Calculated properties

SnV2O5 (No. 15) by r²SCAN+U => shear modulus 90 GPa, Young's modulus E 233 GPa
fluoborite (Mg3(BO3)F3), Si-on-B substitution (Si(B)) by r²SCAN with HSE06 band edges => zero-phonon transition energy for hole capture by the q = 0 defect 4.07 eV, lattice reorganization energy λ (h⁺ capture, initial q = 0) 2.01 eV, ⟨ħω⟩ (h⁺ capture, initial q = 0) 78 meV, lower bound to the Huang-Rhys S factor for hole capture at a centre in charge state 0 25.6, classical barrier ΔEb for non-radiative hole capture in the 0 charge state 0.53 eV, peak emission energy Eem for hole capture at charge 0 (if radiative) 2.06 eV
Cu3NpBr8 (No. 166) by HSE06 hybrid DFT => theoretical band gap Eg 0.0 eV
CaPd (No. 63) by r2SCAN meta-GGA => mean atoms-in-molecules (AIM) charge on Ca 1.34 e, mean atoms-in-molecules (AIM) charge on Pd -1.34 e
ordered Na1.5Li1.5VF6 (No. 167) by r²SCAN+U => principal component of the electric field gradient at the lithium site -0.033 ×10²¹ V/m², EFG asymmetry parameter η at the Li site 0.29, magnitude of the Li quadrupole coupling constant 0.031 MHz, frequency of the uppermost Li NQR line 0.016 MHz
RuPt (P4/nmm), (110) surface, 5.7 Å film by r2SCAN meta-GGA => mean distance to the closest neighbouring atom 2.602 Å, vertical distance between the film's topmost and bottommost nuclei 3.784 Å, minimum nearest-neighbour distance 2.520 Å
CuIn2AsSe2 (No. 119) by r²SCAN+rVV10 => average volume per atom 26 Å³ per atom
monoclinic HfO2 (P21/c), C on O's site next to interstitial Cu by r2SCAN meta-GGA (remark: the host may rearrange around C_O–Cu_i(+4); a level of C_O–Cu_i may be missing) => metastable (+4/+3) level relative to the valence band maximum 1.56 eV
Mg3HgB6O13 (Cm) by r2SCAN meta-GGA => density 4.19 g/cm^3, ΔE vs. competing phases 29 meV per atom, atomisation energy per atom 5.99 eV per atom
TlAgBiBr6 (No. 163) by r²SCAN+rVV10 => optical reflectivity R at 450 nm 18 %, optical reflectivity R at 550 nm 16 %, optical reflectivity R at 633 nm 15 %, optical reflectivity R at 650 nm 14 %
LiCa3OsO6 (No. 167) by DFT (PBEsol) => E_f -2.4 eV per atom
NiPo (P63/mmc) by r2SCAN meta-GGA => principal component of the electric field gradient at the nickel site -2.69 ×10²¹ V/m², EFG asymmetry parameter η at the Ni site 0.00, magnitude of the Ni quadrupole coupling constant 10.5 MHz, frequency of the uppermost Ni NQR line 5.26 MHz, principal component of the electric field gradient at the polonium site 4.83 ×10²¹ V/m², EFG asymmetry parameter η at the Po site 0.00
BaAl2As2 (No. 14), holes by r²SCAN with spin–orbit coupling (remark: The undoped crystal's own electrons and holes change the coefficient by 10 μV/K or more up to 10¹⁸ per cm³ at 900 K, and the second set's often at heavier doping and lower temperature too. Those values hang on the gap, and on giving electrons and holes the same relaxation time. r2SCAN usually makes a gap too narrow. HSE06 gives these bands a gap of 1.51 eV) => (PF/τ)_max (300 K) 9.8 ×10¹⁰ W/(m K² s), (PF/τ)_max (600 K) 18 ×10¹⁰ W/(m K² s), (PF/τ)_max (900 K) 24 ×10¹⁰ W/(m K² s)
SbNbO4 (Cmc21), -1.6% biaxial strain in the (001) plane by HSE06 hybrid DFT => theoretical band gap Eg 3.3 eV [measured: unstrained SbNbO4 (Pna21): band gap 3.12 eV (powder)]
Sr3CaSe4 (P4/mmm), holes by r²SCAN with spin–orbit coupling => 300 K Seebeck coefficient when doped to 1e+18 carriers per cubic centimeter 501 μV/K, 300 K Seebeck coefficient when doped to 1e+19 carriers per cubic centimeter 305 μV/K, 300 K Seebeck coefficient when doped to 1e+20 carriers per cubic centimeter 130 μV/K, 300 K Seebeck coefficient when doped to 1e+21 carriers per cubic centimeter 36 μV/K
Ba4HfO6 (R-3c) by r2SCAN meta-GGA => average on-site force constant of Ba 103 N/m, average on-site force constant of Hf 332 N/m, average on-site force constant of O 113 N/m
CaAu2Bi (No. 38) by r2SCAN meta-GGA => magnitude of the Bi quadrupole coupling constant 198 MHz, frequency of the uppermost Bi NQR line 30.6 MHz
HgSiSe (No. 11) by PET-OMat-S (machine-learned potential) (remark: doubtful: it relaxed to a cell whose proportions differ from the given one's by over 8%) => lowest optical phonon frequency at Γ (imaginary shown as negative) 21.44 1/cm
CuGa (No. 12) by r2SCAN meta-GGA => unscreened Drude plasma frequency ħω_p 6.99 eV, smallest eigenvalue of the unscreened plasma frequency tensor 6.25 eV, lowest-energy plasmon 14.70 eV, plasmonic FOM (−Re ε/Im ε) at 633 nm 0.33, total solar absorptance of an opaque surface 27 %, T_vis of a 10 nm film 14 %
NiPd3Au4 (No. 139) by r2SCAN meta-GGA => ħω_p 4.13 eV, √⟨v_F²⟩ 4.41 ×10⁵ m/s, ρλ 15.0 ×10⁻¹⁶ Ω m², plasma frequency along the direction where it is lowest 3.84 eV, largest intraband plasma frequency 4.27 eV, product of resistivity and electron mean free path along the most favourable axis 13.7 ×10⁻¹⁶ Ω m²
W2MoAl8 (No. 12) by r2SCAN meta-GGA => shear modulus 119 GPa, Young's modulus E 286 GPa, Poisson ratio 0.20, density 6.88 g/cm^3, bulk modulus under hydrostatic loading 160 GPa, elastic anisotropy (universal index) 0.26
RbZn2(HPO4)(PO4) (P-1), F on O's site, site 2i at 0.43 0.7 0.55, in the growth that favours it most by r²SCAN with HSE06 band edges => defect formation energy at mid-gap 1.14 eV
MgTi2O4 (No. 1) by r²SCAN+U shifted to the HSE06 gap => refractive index extrapolated to infinite wavelength 2.15, ε∞ 4.62, n at 589 nm 2.49, Δn (long-wavelength limit) 0.052, 589 nm birefringence 0.131, threshold energy for direct absorption of 1 per micrometer 1.73 eV
CaAgSi3 (No. 107) by PET-MAD-S 1.6 (machine-learned potential) => lowest optical phonon frequency at Γ (imaginary shown as negative) 88.94 1/cm
GdPtSb (F-43m) by r²SCAN shifted to the HSE06 gap => refractive index extrapolated to infinite wavelength 4.04, ε∞ 16.3, n at 589 nm 4.71, threshold energy for direct absorption of 1 per micrometer 0.83 eV, theoretical absorption edge offset above Eg 0.05 eV, threshold energy for direct absorption of 10 per micrometer 1.55 eV
C16H14N8S2 (No. 14) by r²SCAN+rVV10 shifted to the HSE06 gap => refractive index extrapolated to infinite wavelength 1.83, ε∞ 3.35, n at 589 nm 1.88, Δn (long-wavelength limit) 0.313, 589 nm birefringence 0.349, Abbe coefficient 23
AgAlO2 (P63/mmc), holes by r²SCAN with spin–orbit coupling => 600 K Seebeck coefficient when doped to 1e+18 carriers per cubic centimeter 869 μV/K, 600 K Seebeck coefficient when doped to 1e+19 carriers per cubic centimeter 670 μV/K, 600 K Seebeck coefficient when doped to 1e+20 carriers per cubic centimeter 472 μV/K, 600 K Seebeck coefficient when doped to 1e+21 carriers per cubic centimeter 271 μV/K
Cu3Si (No. 221) by r2SCAN meta-GGA => PDOS(EF) of copper 3d orbitals per eV per atom of Cu 0.099, PDOS(EF) of silicon 3p orbitals per eV per atom of Si 0.44
KNi(SeO4)2 (No. 2) by r²SCAN+U => elastic stiffness constant C24 3.2 GPa, elastic stiffness constant C25 3.6 GPa, elastic stiffness constant C26 -19.9 GPa, elastic stiffness constant C34 4.6 GPa, elastic stiffness constant C35 6.8 GPa, elastic stiffness constant C36 -6.9 GPa
CHKN2(001) (No. 19), H termination above CNH, from the bulk band edges by r²SCAN+rVV10 => surface IP 5.0 eV
ScGaO3 (No. 148), at a temperature of 600 K by r2SCAN meta-GGA => lattice thermal conductivity (κl) along [100] 5.4 W m⁻¹ K⁻¹, b-axis lattice thermal conductivity 5.4 W m⁻¹ K⁻¹, lattice thermal conductivity along the c axis 5.2 W m⁻¹ K⁻¹
ordered Mg0.5Hg0.25Cd0.25Se (No. 121), Al-on-Mg substitution (Al(Mg)) by r²SCAN+rVV10 with HSE06 band edges => (+1/0) level relative to the valence band maximum 1.96 eV, donor ionization energy (+1/0) 0.02 eV